We ran r2SCAN+rVV10 on Sr<sub>3</sub>As<sub>2</sub>O [Pbam, No. 55] and found that its bulk modulus is 49 GPa. When ordered CoSn<sub>0.5</sub>Ge<sub>0.5</sub> [P2<sub>1</sub>/c, No. 14] is calculated with r²SCAN, the reflectance (λ = 450 nm) is 43 %, the reflectance (λ = 550 nm) is 44 %, the reflectance (λ = 633 nm) is 47 % and the reflectance (λ = 650 nm) is 48 %. We ran r2SCAN + SOC on AgIn3Se5 [P1] (remark: The undoped crystal's own electrons and holes change the coefficient by 10 μV/K or more up to 10¹⁸ per cm³ at 900 K, and the second set's often at heavier doping and lower temperature too. Those values hang on the gap, and on giving electrons and holes the same relaxation time. r2SCAN usually makes a gap too narrow. HSE06 gives these bands a gap of 1.28 eV) and found that its intrinsic Seebeck coefficient at 600 K is -541 μV/K and its intrinsic Seebeck coefficient at 900 K is -377 μV/K. When Sc2Ga3Si2 [C2/m] is calculated with r²SCAN, the reflectance (λ = 450 nm) is 61 %, the reflectance (λ = 550 nm) is 60 %, the reflectance (λ = 633 nm) is 60 % and the reflectance (λ = 650 nm) is 60 %. We ran r²SCAN on rhombohedral pyrochlore La<sub>3</sub>Zn<sub>2</sub>Sb<sub>3</sub>O<sub>14</sub> and found that its principal EFG component V<sub>zz</sub> at the La site is 7.17 ×10²¹ V/m², its EFG asymmetry parameter η at the La site is 0.44, its La quadrupolar coupling magnitude is 35.7 MHz, its highest-frequency La NQR line is 7.50 MHz, its principal EFG component V<sub>zz</sub> at the Sb site is -15.4 ×10²¹ V/m² and its EFG asymmetry parameter η at the Sb site is 0.06. We ran r2SCAN+U and HSE06 on cordylite-(Ce) NaBaCe<sub>2</sub>(CO<sub>3</sub>)<sub>4</sub>F and found that its strongest IR peak position is 1413 1/cm, its intensity of the strongest infrared line is 8570 km/mol, its summed IR intensity ΣI_IR is 15542 km/mol and its highest LO frequency of the IR-active modes is 1564 1/cm. When C<sub>30</sub>H<sub>30</sub>Gd<sub>2</sub>N<sub>2</sub>O<sub>16</sub> [P-1, No. 2] is calculated with r2SCAN+rVV10, the average Bader volume of N is 11.3 Å^3, the average Bader volume of H is 5.7 Å^3, the average Bader volume of Gd is 13.9 Å^3, the average Bader volume of C is 9.3 Å^3 and the average Bader volume of O is 16.2 Å^3. When Mg<sub>2</sub>PdAl<sub>3</sub> [P6<sub>3</sub>/mmc, No. 194] is calculated with r²SCAN, the formation energy per atom is -0.41 eV per atom. We ran r²SCAN on ScPt<sub>5</sub>Ga [P4/mmm, No. 123] and found that its mean imaginary part of the interband dielectric function from 800 to 2500 nm is 25. When V<sub>2</sub>O<sub>3</sub> [C2/c, No. 15] is calculated with r2SCAN+U, the effective mass of electrons is 2.10 mₑ. When MnAu<sub>4</sub>In [P4/mmm, No. 123] is calculated with r²SCAN, the occupation n_3d per Mn atom is 5.4, the manganese 3d band centre (filled states only, Fermi level at zero) is -3.48 eV, the occupation n_5d per Au atom is 9.7, the gold 5d band centre (filled states only, Fermi level at zero) is -4.78 eV, the occupation n_5s per In atom is 1.3 and the indium 5s band centre (filled states only, Fermi level at zero) is -6.20 eV. We ran HSE06 on wurtzite AlAs (-3.6% uniaxial strain along [0001], other dimensions held) and found that its calculated energy gap is 2.15 eV. Experiment gives unstrained AlAs (F-43m) a band gap of 2.17 eV (indirect, approximate). We ran r2SCAN+U+rVV10 shifted to the HSE06 gap on K<sub>3</sub>Mn<sub>2</sub>I<sub>2</sub>Cl<sub>5</sub> [I4/mmm, No. 139] and found that its ordinary-ray index of refraction at a wavelength of 589 nm is 1.82 and its refractive index n<sub>c</sub> at 589 nm is 1.86. We ran r2SCAN + SOC on CB electrons in SrBiGaO<sub>4</sub> [Cmcm, No. 63] and found that its maximum power factor per unit relaxation time (PF/τ) at 300 K is 3.6 ×10¹⁰ W/(m K² s), its maximum power factor per unit relaxation time (PF/τ) at 600 K is 10 ×10¹⁰ W/(m K² s) and its maximum power factor per unit relaxation time (PF/τ) at 900 K is 20 ×10¹⁰ W/(m K² s). We ran r2SCAN+rVV10 on Ag2CuSbTe4 [I-42m] and found that its reflectance (λ = 450 nm) is 33 %, its reflectance (λ = 550 nm) is 34 %, its reflectance (λ = 633 nm) is 29 % and its reflectance (λ = 650 nm) is 29 %. When a F monovacancy in ZnWO<sub>3</sub>F<sub>2</sub> [Cmcm, No. 63] is calculated with r2SCAN with HSE06 band edges (remark: further charges may be stable), the E(+/0) - E<sub>VBM</sub> is 4.43 eV and the E<sub>CBM</sub> - E(+/0) is 0.61 eV. When HgIBr [Cmc21] is calculated with r2SCAN+rVV10, the energy separation between the two highest valence bands is 0.00 eV. When HfZrZn<sub>3</sub> [Cmcm, No. 63] is calculated with r²SCAN, the elastic shear modulus is 72.0 GPa, the E is 180 GPa, the Poisson ratio (ν) is 0.25, the theoretical density is 8.85 g/cc, the bulk modulus B is 118 GPa and the A<sub>U</sub> is 0.33. We ran r²SCAN on FrAm(SeO<sub>4</sub>)<sub>2</sub> [P-1, No. 2] and found that its magnetization M is 0.50 μ_B/atom. When Ni3Pt13 [Amm2] is calculated with r²SCAN, the magnetization M is 0.43 μ_B/atom. When YSc<sub>2</sub>Pt<sub>3</sub> [P4/mmm, No. 123] is calculated with r²SCAN (remark: metallic, and in good metals electrons carry most of the heat), the Pugh ratio (K/G) is 3.20, the longitudinal wave speed c<sub>L</sub> is 4.19 km/s, the transverse acoustic velocity is 1.97 km/s, the mean sound speed is 2.21 km/s, the characteristic Debye temperature Θ is 248 K and the κ<sub>min</sub> is 0.64 W/(m K). We ran r²SCAN on MgIn2SnO6 [R3] and found that its conduction-band Fröhlich electron–phonon coupling constant is 1.11, its electron polaron binding energy E<sub>p</sub> is 80 meV, its electron-polaron mass m<sub>pol</sub> is 0.31 mₑ and its mean polar LO phonon energy is 72 meV. We ran r²SCAN on DyAu2Al2 [P4/nmm] and found that its maximum ρλ over the transport axes is 18.5 ×10⁻¹⁶ Ω m². When LaPt<sub>2</sub>Zn [R-3m, No. 166] is calculated with r²SCAN, the wavelength of the dip in R(λ) is 550 nm and the minimum reflectance of the dip is 48 %.